Simulation summary

Mg5TlGa2 in I4/mcm; PBEsol, quasi-harmonic to first order, at constant pressure, with the electrons' part, if any; isobaric heat capacity C_p at 300 K (PBEsol) 199.2 J/(mol K)